1. NaSnGaF6 (P312): DFT-r2SCAN lowest optical phonon at the zone centre (negative if imaginary) -27.46 cm⁻¹, mean electronic relative permittivity 2.574, long-wavelength refractive index (mean over directions) 1.604, birefringence (extraordinary less ordinary index) 0.012
2. orthorhombic ZnNiPdCa$_2$ (Imm2, orthorhombic), external pressure of 5 GPa: PET-MAD-S 1.6 (machine-learned potential) lowest optical phonon at the zone centre (negative if imaginary) 109.9 cm⁻¹
3. trigonal Ge$_2$P$_2$Te$_5$ (P-3m1, trigonal), at the lattice parameters of Ge$_2$As$_2$Te$_5$: rVV10 lowest optical phonon at the zone centre (negative if imaginary) -123.7 cm⁻¹
4. rhombohedral ZnCd$_6$Se$_3$Te$_4$ (R3m, rhombohedral): SevenNet-l3i5+D3(BJ) (machine-learned potential) lowest optical phonon at the zone centre (negative if imaginary) 14.44 cm⁻¹
5. tetragonal Al$_2$CuTi (P4/mmm, tetragonal): EAM (force field) (remark: doubtful: it relaxed to a cell whose proportions differ from the given one's by over 8%) lowest optical phonon at the zone centre (negative if imaginary) 138.4 cm⁻¹
6. cubic Ag$_5$Ba (F-43m, cubic): DFT-PBEsol lowest optical phonon at the zone centre (negative if imaginary) 46.68 cm⁻¹
7. trigonal TiHf$_2$O$_6$ (P-3m1, trigonal): r2SCAN+D3(BJ) lowest optical phonon at the zone centre (negative if imaginary) -222.5 cm⁻¹
8. SrClBr (R-3m), -1% biaxial strain in the (11-20) plane: DFT-r2SCAN lowest optical phonon at the zone centre (negative if imaginary) 60.50 cm⁻¹, mean electronic relative permittivity 2.946, long-wavelength refractive index (mean over directions) 1.716
9. orthorhombic Hg$_3$BeS$_2$Se$_2$ (Fmm2, orthorhombic), under biaxial strain of +2% in the (001) plane: DFT-PBEsol lowest optical phonon at the zone centre (negative if imaginary) 25.07 cm⁻¹
10. monoclinic NbRb$_2$CsSe$_3$Te (Cm, monoclinic), uniaxial strain ∥ [010]: +2%: DFT-PBEsol lowest optical phonon at the zone centre (negative if imaginary) 29.94 cm⁻¹
11. rhombohedral Cs₄ZnP₂ (R3̄m), +1.6% biaxial strain in the (0001) plane, other dimensions held: DFT-PBEsol lowest optical phonon at the zone centre (negative if imaginary) 31.17 cm⁻¹
12. InNbO4 (Pnc2), +2.4% biaxial strain in the (001) plane: r2SCAN+D3(BJ) lowest optical phonon at the zone centre (negative if imaginary) 124.4 cm⁻¹, mean electronic relative permittivity 4.922, long-wavelength refractive index (mean over directions) 2.219
13. rhombohedral copper(I) nitrate (R-3c, rhombohedral): DFT-PBEsol lowest optical phonon at the zone centre (negative if imaginary) 108.6 cm⁻¹
14. Cd4HgSeTe4 (I-4), +1.2% uniaxial strain along [110]: DFT-PBEsol lowest optical phonon at the zone centre (negative if imaginary) 32.63 cm⁻¹
15. cubic InCo$_7$ (Fm-3m, cubic): PET-OMat-S (machine-learned potential) lowest optical phonon at the zone centre (negative if imaginary) 47.50 cm⁻¹
16. tetragonal Zn$_2$YGe (P4/mmm, tetragonal), under biaxial strain of +1.6% in the (001) plane: DFT-HSE06 lowest optical phonon at the zone centre (negative if imaginary) 55.26 cm⁻¹
17. ruthenium: GFN1-xTB (tight binding) lowest optical phonon at the zone centre (negative if imaginary) 158.2 cm⁻¹
18. tetragonal SnAl$_4$SiTe$_2$ (I-4, tetragonal), at the lattice parameters of Al$_4$SnSiSe$_2$: DFT-PBEsol lowest optical phonon at the zone centre (negative if imaginary) 20.78 cm⁻¹
19. rhombohedral magnesium telluride (R-3m, rhombohedral), under biaxial strain of +1% in the (0001) plane, other dimensions fixed: MACE-MPA-0+D3(BJ) (machine-learned potential) lowest optical phonon at the zone centre (negative if imaginary) 61.65 cm⁻¹
20. orthorhombic magnesium orthosilicate (Cmc2$_1$, orthorhombic), external pressure of 15 GPa: DFT-PBEsol lowest optical phonon at the zone centre (negative if imaginary) 110.5 cm⁻¹, mean electronic relative permittivity 3.258, long-wavelength refractive index (mean over directions) 1.805 [observed: Mg2SiO4 (forsterite) at ambient pressure: refractive index 1.67 (at 589 nm, single value for birefringent crystal)]
21. monoclinic Bi$_3$SbTe$_2$ (C2/c, monoclinic): DFT-PBEsol lowest optical phonon at the zone centre (negative if imaginary) 30.68 cm⁻¹
22. SrCa2As2 (P-3m1): DFT-PBEsol lowest optical phonon at the zone centre (negative if imaginary) 96.78 cm⁻¹, mean electronic relative permittivity 7.484, mean lattice thermal conductivity at 300 K 2.958 W/(m K), lattice thermal conductivity across the c axis at 300 K 2.803 W/(m K), lattice thermal conductivity along the c axis at 300 K 3.267 W/(m K), mean lattice thermal conductivity at 300 K with a single isotope of each element 2.968 W/(m K)
23. rhombohedral Cd$_3$MgS$_4$ (R3m, rhombohedral), under biaxial strain of -3% in the (10-10) plane: DFT-HSE06 lowest optical phonon at the zone centre (negative if imaginary) 32.64 cm⁻¹
24. Sr2NiCuSb2 (P-6m2): DFT-PBEsol lowest optical phonon at the zone centre (negative if imaginary) 63.23 cm⁻¹